Computed values

| Crystal | Space group | Theory | Remark | Result |
|---|---|---|---|---|
| Sc$_2$In$_2$N$_3$ | P-3m1 | r2SCAN meta-GGA | - | unit-cell volume 1270 Å³; number of atoms in the cell 77 |
| TiSiO$_4$ | P321 | DFT-LDA | - | unit-cell volume 221.1 Å³; number of atoms in the cell 12; volume per atom 18.42 Å³ |
| Mn5Si2 | C2/m | DFT (PBEsol) | - | unit-cell volume (14 atoms) 147.7 Å³ |
| Sc$_3$Ti$_3$Ru$_2$Al$_4$ | I4/mmm | r2SCAN meta-GGA | - | unit-cell volume (24 atoms) 401.0 Å³; volume per atom 16.71 Å³ |
| wurtzite InP | P63mc | DFT (PBE) | - | unit-cell volume (Z = 2) 105.8 Å³; volume per atom 26.44 Å³ |
| ZrSi3O8 | P3m1 | r²SCAN+rVV10 | - | unit-cell volume 236.5 Å³; number of atoms in the cell 12 |
| Al$_2$B$_4$N$_5$P | R3 | rev-vdW-DF2 | - | unit-cell volume (hexagonal axes, Z = 3) 399.9 Å³; volume per atom 11.11 Å³ |
| V$_6$TaMo | P4/mmm | LAK | - | unit-cell volume (Z = 1) 119.1 Å³ |
| TaNbNi | Ima2 | MS-PBEl | - | unit-cell volume (12 atoms) 184.4 Å³ |
| ordered ZnTe$_{0.8}$Se$_{0.2}$ | Imm2 | r²SCAN+rVV10 | - | unit-cell volume 538.0 Å³; number of atoms in the cell 20 |
| ScNb$_3$S$_8$ | P-3m1 | r2SCAN meta-GGA | - | unit-cell volume 253.7 Å³; number of atoms in the cell 12 |
| KBe$_2$Br$_2$F$_3$ | P321 | HSE06 hybrid DFT | - | unit-cell volume 185.2 Å³; number of formula units Z 1 |
| CoPd$_2$ | Immm | MEAM (force field) | - | unit-cell volume 80.23 Å³; number of atoms in the cell 6 |
| In$_5$PAsSb$_3$ | R3m | r2SCAN meta-GGA | - | unit-cell volume (hexagonal axes) 957.1 Å³; number of formula units Z 3 |
| SnPtS3Se | Cm | MACE-MPA-0+D3(BJ) (machine-learned potential) | - | unit-cell volume (12 atoms) 257.2 Å³ |
| defect chalcopyrite ZnAl$_2$Se$_4$ | - | r²SCANh | - | unit-cell volume 337.5 Å³; number of atoms in the cell 14 |
| CoAuAgIn | F-43m | MACE-MPA-0 (machine-learned potential) | not the ground state | unit-cell volume (16 atoms) 271.3 Å³ |
| LiReO3 | R3c | r2SCAN meta-GGA | - | unit-cell volume (hexagonal axes, Z = 6) 300.3 Å³; volume per atom 10.01 Å³ |
| rock-salt ScN | Fm-3m | optB88-vdW | - | unit-cell volume (Z = 4) 91.42 Å³ |
| SnGe | R3m | DFT (PBEsol) | - | unit-cell volume (hexagonal axes) 864.3 Å³; number of formula units Z 15 |
| MgO | Fm-3m | DFT (PBE) | - | unit-cell volume (Z = 4) 77.08 Å³; volume per atom 9.635 Å³ |
| C17H12F4O | P-1 | r²SCAN+rVV10 | - | unit-cell volume (68 atoms) 654.8 Å³ |
| Hf$_2$TiIn | P4/mmm | r2SCAN meta-GGA | - | unit-cell volume (Z = 1) 83.48 Å³ |
| Mn$_6$NiBi$_2$ | P-62m | BEEF-vdW | not the ground state | unit-cell volume (9 atoms) 167.5 Å³ |
| ZrZnSb$_2$ | Amm2 | DFT-LDA | - | unit-cell volume (8 atoms) 170.7 Å³; volume per atom 21.34 Å³ |
| HfPt3B | Pm-3m | AM05 | - | unit-cell volume 74.69 Å³; number of atoms in the cell 5 |
| CdY$_3$N | Pm-3m | PET-MAD-S 1.6 (machine-learned potential) | - | unit-cell volume (Z = 1) 111.1 Å³ |
| MgAlPO | Pna21 | r²SCAN+rVV10 | - | unit-cell volume (Z = 4) 251.0 Å³ |
| Mg$_4$CuZn$_2$ | R-3m | r2SCAN meta-GGA | - | unit-cell volume (hexagonal axes) 387.0 Å³; number of formula units Z 3 |
| rhombohedral GeTe | - | DFT (PBE) | - | unit-cell volume (hexagonal axes, Z = 3) 167.2 Å³ |
| Cs$_3$Sb$_2$I$_9$ | P-3m1 | PBE0 | - | unit-cell volume (14 atoms) 678.9 Å³; volume per atom 48.49 Å³ |
| KNaGa$_3$ | I4/mmm | DFT-LDA | - | unit-cell volume 477.2 Å³; number of formula units Z 4 |